DFT (r2SCAN) predicts that the (111) facet of cubic ScPd2Pb intermetallic in No. 225 (a half layer of Pb termination above Pd) has a shift of the outer Pb atoms toward the vacuum, relative to the slab midplane of -0.07 Å.
r2SCAN+U gives the monoclinic barium cobalt oxide BaCo3O6 (010) surface in No. 12 (CoO2 termination above BaCoO2) a shift of the outer O atoms toward the vacuum, relative to the slab midplane of -0.09 Å and a shift of the outer Co atoms toward the vacuum, relative to the slab midplane of -0.15 Å.
DFT (r2SCAN) gives the half-Heusler SnAuY (100) surface (a half layer of Au termination above YSn) a shift of the outer Au atoms toward the vacuum, relative to the slab midplane of -0.55 Å.
DFT (r2SCAN) predicts that the orthorhombic strontium rhodium boride SrRh2B2 (001) surface in No. 70 (Rh termination above SrB2) has a shift of the outer Rh atoms toward the vacuum, relative to the slab midplane of -0.27 Å.